r2SCAN+rVV10 predicts that orthorhombic PdP$_2$O$_6$(010) with a cubic TbTe(100) overlayer has a shortest distance across of 2.21 Å. r2SCAN+rVV10 predicts that I4/mcm Ni2B(101) on Pnma Ca3AsN(100) has a shortest distance across of 2.01 Å and an interface dipole of 3.13 eV.